Simulation summary

Task: estimate the r2SCAN with the gap of HSE06, with independent particles result for Ba7SrTi8O24 (I4mm).
Answer: 532 nm k value of the film 0.00 and refractive index n of the film at 532 nm 2.30